DFT results

[r2SCAN+DMFT at 600 K with no U on the anions] K2NiF4-type Sr2CoO4: DMFT optical conductivity integrated up to 0.5 eV, normalized to the band-structure value = 84 %, DMFT-calculated visible light transmission (VLT) through a 10 nm layer = 74.2 %, α_sol (flat metal surface, DMFT) = 68 %, α_DMFT(λ = 633 nm) = 23.1 per μm, R(633 nm) from DMFT = 28 %, theoretical paramagnetic-state gap in the dynamical mean-field theory calculation of optical properties = 0.0 eV